DFT results

According to r2SCAN, IrFe<sub>3</sub>La<sub>2</sub>Ge<sub>4</sub> (P-4m2, #115) has a magnetic moment per formula unit of 0.00 μB.

At the r2SCAN level, Co<sub>2</sub>MnCr (P4/mmm, #123) shows a magnetic moment per formula unit of 2.78 μB.

At the LAK level, CaFeIrGe2 (I-4m2) (remark: other calculations of this phase find no net moment) shows a magnetic moment of 3.03 μB per formula unit.

At the r2SCAN level, Pd<sub>20</sub>Ce<sub>3</sub>Ge<sub>6</sub> (Fm-3m, #225) shows a total magnetic moment per formula unit of 0.00 μB.